We ran DFT (r2SCAN) on CaMgSn₆ [P4/mmm] and found that its electric field gradient Vzz at Ca is 0.41 ×10²¹ V/m², its asymmetry parameter of the electric field gradient at Ca is 0.00, its unsigned quadrupole coupling constant (QCC) of Ca is 0.406 MHz, its highest nuclear quadrupole resonance frequency of calcium is 0.087 MHz and its electric field gradient Vzz at Mg is -0.03 ×10²¹ V/m².
When Ag3Ge5P6 [I-43m] is calculated with DFT (r2SCAN), the peak electromechanical coupling k² of the shear thickness mode is 0.2 %, the maximum e31,f is 0.12 C m⁻² and the largest energy harvesting figure of merit e31,f²/ε is 0.1 GPa.
When Sc3Sb2Te [Immm] is calculated with PBEsol with spin–orbit coupling, the plasma energy ħω_p along a is 3.7 eV, the plasma energy ħω_p in the b direction is 3.9 eV and the Drude plasma energy ħω_p in the c direction is 3.7 eV.
When Sc₃AgC [Pm3̄m] is calculated with DFT (r2SCAN), the electric field gradient Vzz at Sc is -11.0 ×10²¹ V/m², the asymmetry parameter of the electric field gradient at Sc is 0.00, the unsigned quadrupole coupling constant (QCC) of Sc is 58.3 MHz, the highest nuclear quadrupole resonance frequency of scandium is 12.5 MHz, the electric field gradient Vzz at Ag is 0.00 ×10²¹ V/m² and the electric field gradient Vzz at C is 0.00 ×10²¹ V/m².
When MoO₃ (molybdenum(VI) oxide) [R3c] is calculated with DFT (r2SCAN), the percentage lattice strain Δa/a at 1% volume dilatation is 0.47 and the relative change in cell parameter c (%) for a relative volume change of 1% is 0.05.
We ran DFT (r2SCAN) on Cu on InGaP₂(110) and found that its interfacial energy γ is 1.00 J m-2.
We ran r²SCAN+rVV10 on ZrF₄·3H₂O [P2₁/c] and found that its shortest O–H distance is 0.97 Å, its shortest H–F distance is 1.58 Å and its shortest Zr–F distance is 2.04 Å.
When Ga4SnAs2Se [I-42m] is calculated with DFT-LDA, the V/N is 23.9 Å3/atom.